Calculated properties

| compound | symmetry | system | theory | result |
|---|---|---|---|---|
| MoSi2As2 | #160 | nonmagnetic calculation | DFT-HSE06 | theoretical Eg^dir 0.88 eV; theoretical density 5.20 g/cm³ |
| Co2SbAsS2 | #4 | ε_biax = +1.6% in the (001) plane | DFT-PBE | distance from arsenic to the furthest atom in its first coordination sphere 2.443 Å; strain component in the direction normal to (001) -0.553 % |